DFT results

Q: What does HSE12s give for orthorhombic Bi₂GeO₅ [Cmc2₁] ((100) biaxial strain, ε = +1.5%)?
A: The calculated direct band gap is 3.892 eV.
In experiments on Bi2GeO5 (orthorhombic, Cmc21), the optical gap is 3.35 eV (powder, nanostructure, from absorption edge near 370 nm, nanosheet microflowers, UV-vis diffuse reflectance).

Task: estimate the r2SCAN with HSE06 band edges result for O vacancy in Ca2SiB2O7 [P-421m] (site 8f at 0.08 0.18 0.81) (remark: further charges may be stable).
Answer: zero-phonon line energy E_ZPL for capture of a hole by the defect with charge -1 6.18 eV, lattice reorganization energy λ (h⁺ capture, initial q = -1) 1.67 eV, ⟨ħω⟩ (h⁺ capture, initial q = -1) 84 meV, lower bound to the Huang-Rhys S factor for hole capture at a centre in charge state -1 19.9, classical NMP hole-capture barrier (initial charge state -1) 3.06 eV and emission peak energy for radiative hole capture in charge state -1 4.52 eV

Q: What does r2SCAN+rVV10 give for triclinic C₁₆H₃₂N₆NiO₁₄ [P1̄]?
A: The electron effective mass m_n* (density of states) is 8.8 m_e, the 300 K effective density of conduction-band states N_C is 6.5e+20 cm⁻³, the E(next same-spin CB) − E(lowest CB) is 0.07 eV, the spin splitting between the conduction band edges is 0.01 eV, the density of states effective mass of holes is 12 m_e and the N_V (300 K) is 9.9e+20 cm⁻³.

Q: What does r2SCAN meta-GGA give for tetragonal CuRhMg₄ [P4/mmm]?
A: The ΔE_f is -0.24 eV atom⁻¹.